Computed values

Formula, Symmetry, Theory, net spin moment with SOC [μB per formula unit]
cubic La3Ir4Sn4, I-43m, r²SCAN, 0.95
tetragonal Hf2Ni9Ga, P4/mmm, r²SCAN, 0.51
tetragonal Ni8Te, I4/mmm, r²SCAN, 4.28
Pd14CuTe, Amm2, r²SCAN, 2.15
triclinic YNp2O6, P-1, r2SCAN+U, 4.78
monoclinic RuIrS4, P21/c, r²SCAN, 0.31
monoclinic Sc8SbTe3, Pm, r²SCAN, 1.02
Ti4BiSb, I4mm, r²SCAN, 1.77
monoclinic Rb4PaF10, C2/m, r²SCAN, 1.00
monoclinic RaLaCo2O5, C2/m, r2SCAN+U, 1.00
tetragonal Y8Ge5Sb, I-4, r²SCAN, 0.75
Y5Au2Te2, Cmce, r2SCAN+rVV10, 0.34
orthorhombic Np3S5, Pnma, r²SCAN, 10.61
rhombohedral Sr2AuAl, R3m, r2SCAN+rVV10, 0.16
tetragonal YIrSi, P4/nmm, r²SCAN, 0.23
Rb5ZnO2Te, P4/mmm, r2SCAN+rVV10, 0.84
monoclinic CaY3Ir, P21/m, r²SCAN, 0.47
trigonal Ti10BBi6, P-31m, r²SCAN, 2.23
hexagonal Sc6GaSn2, P-62m, r²SCAN, 5.12
monoclinic Rb3CePu2O9, Cm, r²SCAN, 4.73
Fe2ScSnO6, P1, r2SCAN+U, 1.00